{"formula": "GdIn2O4", "sg": "C2/m, no. 12", "xc": "r²SCAN", "theoretical bandgap energy [eV]": 0.9}